Calculated properties

BaZrSe3 [Pm-3m]; r2SCAN + SOC; SO split-off energy: 0.21 eV; valence-band spin-splitting energy: 0.00 meV; linear-in-k valence-band spin-splitting parameter: 0.00 eV Å; split-off gap in the conduction band: 0.064 eV; conduction-band spin splitting: 0.00 meV
Li2In2Te3Se [C2]; r2SCAN + SOC; SO split-off energy: 0.73 eV; valence-band spin-splitting energy: 4 meV; linear-in-k valence-band spin-splitting parameter: 0.19 eV Å; conduction-band spin splitting: 6 meV; coefficient α of the linear-in-k spin splitting in the conduction band: 0.30 eV Å